ScZrNi intermetallic in Pnma, no. 62 by r²SCAN → reflectance at a wavelength of 450 nm 47 %, reflectance at a wavelength of 550 nm 47 %, reflectance at a wavelength of 633 nm 49 %, reflectance at a wavelength of 650 nm 50 %
beta-Y2Si2O7 in C2/m by r²SCAN → density 4.01 g/cm^3, signed distance to the hull of all other phases (positive above) -23 meV atom⁻¹, energy of cohesion 6.91 eV/atom [measured: density 4.05 g/cm³ (keiviite, monoclinic, thortveitite group)]
ZrPd2Ga intermetallic in Fm-3m, no. 225 by SOGGA → electronic density of states near the Fermi level (within about 0.2 eV) 0.644 states/eV per atom, average Fermi velocity 4.045 10⁵ m/s
calcium bismuth oxide CaBi2O4 in C2/m, no. 12, N substitutional on O (NO), Wyck. 4i, x/a = 0.18, y/b = 0, z/c = 0.32 by r²SCAN with HSE06 band edges → ZPL energy for electron capture by the 0 charge state 1.62 eV, relaxation energy E_rel (electron capture, initial charge 0) 1.04 eV, mean phonon energy ħω for electron capture at q = 0 37 meV, lower bound to the Huang-Rhys S factor for electron capture at a centre in charge state 0 28.1, classical electron capture barrier ΔE_b (initial charge 0) 0.08 eV
francium sodium arsenide Fr2NaAs in P6_3/mmc, no. 194 by r²SCAN+rVV10 → d_NN(Na–As) 3.05 angstrom, d_NN(Fr–Na) 3.72 angstrom
gadolinium gallium germanide Gd2GaGe in Amm2, no. 38 by r²SCAN → orbital-resolved DOS at E_F for Gd 5d (eV⁻¹ per Gd atom) 0.53, orbital-resolved DOS at E_F for Gd 4f (eV⁻¹ per Gd atom) 0.017, orbital-resolved DOS at E_F for Ga 4s (eV⁻¹ per Ga atom) 0.008, orbital-resolved DOS at E_F for Ga 4p (eV⁻¹ per Ga atom) 0.19, orbital-resolved DOS at E_F for Ge 4s (eV⁻¹ per Ge atom) 0.006, orbital-resolved DOS at E_F for Ge 4p (eV⁻¹ per Ge atom) 0.084
LaHCl2 in P63/mmc by r²SCAN+rVV10 → average volume per atom 22.6 Å^3/atom
manganese gallium germanide MnGaGe in P4/nmm, no. 129, [110], [001] shear strain component = +0.75% by GGA-PBEsol → lowest Γ-point phonon frequency excluding acoustic modes (imaginary reported as negative) 100.1 cm-1
Y2ZrP3 in I4/mmm by MACE-MPA-0 (machine-learned potential) → average volume per atom 21.2 Å^3/atom
HfAuGa in F-43m by r²SCAN → average Hf Bader charge 1.83 e, average Au Bader charge -1.90 e, average Ga Bader charge 0.07 e
MgScInS4 in Imma by r²SCAN → n(Sc 3d) per atom summed over filled states 1.5, n(In 5s) per atom summed over filled states 0.9, centre of gravity of the occupied In 5s states with respect to the top of the valence band -6.43 eV, n(In 5p) per atom summed over filled states 1.5, n(S 3p) per atom summed over filled states 5.0, centre of gravity of the occupied S 3p states with respect to the top of the valence band -1.94 eV
calcium gallium selenide CaGa2Se4 in Fddd, no. 70, vacancy on the Ga sublattice (VGa), 32h site at (0.08, 0.3, 0.25) by r²SCAN with HSE06 band edges (remark: further charges may be stable) → transition level ε(2+/+) measured from the VBM 0.42 eV, transition level ε(2+/+) measured down from the CBM 2.61 eV, transition level ε(+/-) measured from the VBM 1.16 eV, transition level ε(+/-) measured down from the CBM 1.88 eV, transition level ε(2-/3-) measured from the VBM 1.84 eV, transition level ε(2-/3-) measured down from the CBM 1.19 eV
Sr2Bi2O2S3 in C2/m, electrons by HSE06 + spin-orbit coupling → S at carrier concentration 1e+18 cm⁻³ and T = 600 K -629 uV/K, S at carrier concentration 1e+19 cm⁻³ and T = 600 K -431 uV/K, S at carrier concentration 1e+20 cm⁻³ and T = 600 K -239 uV/K, S at carrier concentration 1e+21 cm⁻³ and T = 600 K -63 uV/K
film of LaPb3 (110) on AlSb (110) by r²SCAN+rVV10 → shortest distance across the interface 2.80 angstrom, interface dipole (ID) -1.27 eV
Ti2Ni2Ir2GaAl in P-4m2 by r²SCAN → n(Ga 4s) per atom summed over filled states 1.2, barycentre of the filled part of the Ga 4s band referenced to the Fermi energy -7.91 eV, n(Ga 4p) per atom summed over filled states 2.6, barycentre of the filled part of the Ga 4p band referenced to the Fermi energy -4.13 eV, n(Al 3p) per atom summed over filled states 2.5, barycentre of the filled part of the Al 3p band referenced to the Fermi energy -4.10 eV
zircon VTbO4 by r²SCAN → electron polaron coupling constant α 2.68, polaron binding energy E_pol (electron) 171 meV, m*_pol (electron) 2.0 mₑ, dimensionless Fröhlich hole–phonon coupling constant 5.73, average ħω_LO 62 meV
calcium yttrium sulfide Ca5Y3S8 in R-3m, no. 166 by r²SCAN → intraband plasma frequency 4.07 eV, RMS Fermi velocity 6.87 ×10⁵ m/s, ρ_0 × λ 21.5 ×10⁻¹⁶ Ω m², minimum plasma frequency 3.69 eV, max. plasma freq. 4.24 eV, product of resistivity and electron mean free path along the most favourable axis 20.4 ×10⁻¹⁶ Ω m²
tantalum niobium nitride Ta5NbN6 in P-6, no. 174 by GGA-PBEsol → E_form -1.34 eV/atom
film of Pt2Te3 (0001) on Mo2C (101) by r²SCAN+rVV10 → work of separation per unit area 1.90 J/m2, shortest distance across the interface 2.70 angstrom, ΔΦ (Pt2Te3 relative to Mo2C) 0.667 eV
aluminum lanthanum silicon oxide glass (Al0.66La0.23Si0.11O1.555) by a learned potential → density 3.819 g/cm^3, number of atoms per unit volume 75.61 atoms/nm³, average coordination number of the cations 4.928
scandium tungsten nitride ScWN3 in P2_1/m, no. 11, Sc antisite on the W site (ScW), atomic chemical potentials pinned by the products of host decomposition by r²SCAN with HSE06 band edges (remark: further charges may be stable) → defect formation energy at mid-gap 3.30 eV
ScCu6O8Cl in Fm-3m, no. 225 by r²SCAN → magnetization M 0.12 μB per atom
uranium nickel phosphide U2Ni12P7 in P-6, no. 174, La substitutional on U (LaU) (18-fold site), on 1 of 4 sublattice sites by HSE (remark: doubtful: it includes the strain energy of another functional's geometry) → ΔE_sub -0.05 eV
rubidium actinium uranium oxide Rb3AcU2O9 in P-3m1, no. 164 by r²SCAN → main component V_zz of the EFG tensor at Ac -11.8 ×10²¹ V/m², EFG asymmetry (Ac) 0.00, main component V_zz of the EFG tensor at U 11.9 ×10²¹ V/m², EFG asymmetry (U) 0.00
MnGeSe3 in P2_1/m, no. 11 by r²SCAN+rVV10 → intraband plasma frequency 2.13 eV, RMS Fermi velocity 3.03 ×10⁵ m/s, ρ_0 × λ 36.5 ×10⁻¹⁶ Ω m², minimum plasma frequency 1.63 eV, max. plasma freq. 2.42 eV, product of resistivity and electron mean free path along the most favourable axis 30.4 ×10⁻¹⁶ Ω m²
BaYZn4 in Immm by LDA (remark: doubtful: it includes the strain energy of another functional's geometry) → E_form -0.20 eV/atom
MgIrZn2 intermetallic in Fm-3m, no. 225 by r²SCAN → imaginary dielectric function ε_2 (interband only) at 0.5 eV 16, imaginary dielectric function ε_2 (interband only) at 0.75 eV 21, imaginary dielectric function ε_2 (interband only) at 1 eV 27, imaginary dielectric function ε_2 (interband only) at 1.25 eV 21, imaginary dielectric function ε_2 (interband only) at 1.5 eV 12, imaginary dielectric function ε_2 (interband only) at 2 eV 13
Mn6O5F7 in P1, no. 1 by r²SCAN+U → E_form -2.44 eV/atom
strontium nickel copper antimonide Sr2Ni3CuSb4 in P-4m2, no. 115 by r²SCAN → Re(ε) at 633 nm -1.1, imaginary part of the dielectric function at 633 nm 6.4
C3H14F5N in P-1, no. 2 by r²SCAN+rVV10 → hole effective mass m_h* at 22° from [010] 6.7 mₑ, hole effective mass at 13 degrees from the crystallographic a direction 9.5 mₑ, hole mass 11° off [11−1] 37 mₑ
zirconium ruthenium oxide Zr3RuO in Cmcm, no. 63, (021) slab, outermost layer Zr, subsurface O and, on the other side, outermost layer Ru, subsurface Zr by r²SCAN → surface energy γ̄ (mean of top and bottom surfaces) 1.99 J/m2, mean surface stress (f_xx + f_yy)/2 (tension positive) 1.1 N/m
MgY3C in Pm-3m by MACE-MPA-0 (machine-learned potential) → VRH shear modulus G 38.72 GPa, Hill-averaged Young's modulus 96.83 GPa, elastic constant C11 108.6 GPa, elastic constant C12 42.62 GPa, elastic constant C44 43.08 GPa, ν_VRH 0.250